Computed values

Crystal  Symmetry  Case  Functional  Result
K2PbPuSe4  P2/m  -  r²SCAN+rVV10  volume 30.3 Å³/atom
MgAg2SiS4  I-4, no. 82  phosphorus atom occupying a silicon lattice site (P_Si), growth conditions most conducive to defect formation  r²SCAN with HSE06 band edges  formation energy with Fermi level at valence band top (charge +1) -0.40 eV; formation energy with Fermi level at valence band top (charge 0) 1.78 eV; formation energy with Fermi level at valence band top (charge -1) 3.99 eV